Calculated properties

BaMg4SiSn2 (P4/mmm, No. 123) by PET-MAD-S 1.6 (machine-learned potential) => lowest Γ-point phonon frequency excluding acoustic modes (imaginary reported as negative) 59.21 cm⁻¹